{"formula": "Fe2SeS3", "sg": "Pm", "xc": "r2SCAN", "effective longitudinal optical phonon frequency [meV]": 48}
{"formula": "lithium metagermanate", "sg": "Cmc2_1", "case": "conduction-band electrons", "xc": "HSE06+SOC", "S (600 K, doping 1e+18 cm⁻³) [μV/K]": -502, "S (600 K, doping 1e+19 cm⁻³) [μV/K]": -306, "S (600 K, doping 1e+20 cm⁻³) [μV/K]": -130}
{"formula": "Zn2Hg2SeS2Te", "sg": "Pm", "xc": "PET-OMat-S (machine-learned potential)", "E_f [eV per atom]": -0.36}
{"formula": "rutile TiO2", "sg": "P42/mnm", "case": "interstitial Al", "xc": "r2SCAN with HSE06 band edges", "remark": "further charges may be stable", "ZPL energy for hole capture by the +2 charge state [eV]": 3.21, "reorganisation energy λ for hole capture by a centre of charge +2 [eV]": 0.69, "mean phonon energy Eph for capture of a hole by the +2 charge state [meV]": 81, "lower limit of the Huang-Rhys parameter for hole capture at q = +2": 8.4, "classical hole capture barrier from the configuration coordinate diagram (initial charge +2) [eV]": 2.32, "peak photon energy emitted if hole capture by the +2 charge state is radiative [eV]": 2.53}
{"formula": "monoclinic BIT", "xc": "r2SCAN", "rms displacement of Bi along the a axis at 298 K [angstrom]": 0.101, "rms displacement of Bi along the b axis at 298 K [angstrom]": 0.090, "rms thermal displacement of Bi atoms parallel to c at 298 K [angstrom]": 0.087, "rms displacement of Ti along the a axis at 298 K [angstrom]": 0.080, "rms displacement of Ti along the b axis at 298 K [angstrom]": 0.071, "rms thermal displacement of Ti atoms parallel to c at 298 K [angstrom]": 0.069}
{"formula": "dysprosium sesquioxide", "sg": "Ia-3", "case": "N atom occupying an O lattice site (NO)", "xc": "HSE06", "remark": "4f levels left out", "(2+/3+) triple donor level above the valence band [eV]": 1.10, "(2+/3+) triple donor level below the conduction band [eV]": 4.38, "(−/0) acceptor level above the valence band [eV]": 2.38, "(−/0) acceptor level below the conduction band [eV]": 3.11}
{"formula": "AgMg2InSe4 (silver magnesium indium selenide)", "sg": "I-42m", "case": "vacant Mg site (VMg)", "xc": "r2SCAN+rVV10 with HSE06 band edges", "remark": "further charges may be stable", "unpaired electron count at charge +2": 0.00, "unpaired electron count at charge -1": 1, "unpaired electron count at charge -2": 0.00}
{"formula": "TiNb3S5Se3", "sg": "P3m1", "xc": "r2SCAN+rVV10", "lowest Γ-point phonon frequency excluding acoustic modes (imaginary reported as negative) [1/cm]": 16.43}
{"formula": "LaCuZnP2 (lanthanum copper zinc phosphide)", "sg": "P3m1", "case": "holes", "xc": "HSE06+SOC", "maximum PF/τ at 300 K with a Seebeck coefficient of at least 100 μV/K in magnitude [×10¹⁰ W/(m K² s)]": 6.5, "maximum PF/τ at 600 K with a Seebeck coefficient of at least 100 μV/K in magnitude [×10¹⁰ W/(m K² s)]": 29}
{"formula": "WMoSe4 (tungsten molybdenum selenide)", "sg": "Cmm2", "case": "Eu atom occupying a W lattice site (EuW)", "xc": "r2SCAN+rVV10 with HSE06 band edges", "unpaired electron count at charge 0": 5, "unpaired electron count at charge -1": 6, "unpaired electron count at charge -2": 7, "unpaired electron count at charge -3": 8}
{"formula": "Cs3PuO4(OH)2·3H2O", "sg": "C2/c", "xc": "r2SCAN+U", "net magnetic moment μ [Bohr magnetons per atom]": 0.05}
{"formula": "Zr-Pd-Zn compound Zr2PdZn", "sg": "P4/mmm", "xc": "r2SCAN", "imaginary part of the dielectric constant due to interband transitions at 3 eV": 10, "imaginary part of the dielectric constant due to interband transitions at 5 eV": 7.5}
{"formula": "Cd5ZnS3Se3", "sg": "R3", "case": "Bi atom occupying a Se lattice site (BiSe) (site 3 of 3), 1 in every 12 substituted", "xc": "PBEsol", "net μ_spin per cell [μB]": 1, "maximum local spin moment [μB]": 0.232}
{"formula": "beta-Ga2O3", "sg": "C2/m", "case": "Cl on O's site next to S on O's site", "xc": "HSE06", "remark": "Cl_O–S_O(+5) may not be converged", "metastable (4+/5+) transition level above the valence band [eV]": 1.58, "metastable (4+/5+) transition level below the conduction band [eV]": 2.60}
{"formula": "Y-Mg-Zn compound YMgZn", "sg": "Pnma", "xc": "r2SCAN", "elastic stiffness constant C44 [GPa]": 23.7, "elastic stiffness constant C55 [GPa]": 25.0, "elastic stiffness constant C66 [GPa]": 35.0}
{"formula": "ScAlTeO6", "sg": "P-31c", "case": "electrons", "xc": "r2SCAN+SOC", "S (900 K, doping 1e+18 cm⁻³) [μV/K]": -760, "S (900 K, doping 1e+19 cm⁻³) [μV/K]": -561, "S (900 K, doping 1e+20 cm⁻³) [μV/K]": -364, "S (900 K, doping 1e+21 cm⁻³) [μV/K]": -175}